Crystal, Symmetry, Functional, Theoretical band gap [eV]
Sn1 Te4 Ti1, P3̄m1, GGA-PBE, 0.00
RbAgHgTe2, I-4m2, r²SCAN, 0.46